Simulation summary

Calculations on a neutral missing Au atom (VAu) (next to 7 Au, 1 Ba and 6 Pd) in monoclinic BaPd5Au7 in C2 (26-atom supercell, referenced to the pure elements) with r²SCAN yield an energy of formation of 1.0 eV.
With r²SCAN+U, we obtain for a neutral missing O atom (VO) in rhombohedral Na6BaTi8O20 in R-3 (O-rich limit) an energy of formation of 5.6 eV.
Calculations on a neutral As vacancy in InAl3P3As in Cm (48-atom cell, from the pure elements) with r²SCAN yield an energy of formation of 4.7 eV.
With PBEsol, we obtain for neutral antisite La on the Ga sublattice (LaGa) (next to 7 Ga, 1 La and 6 Zn) in monoclinic LaZn5Ga7 in C2 (26-atom supercell, referenced to the pure elements) an energy of formation of -0.2 eV.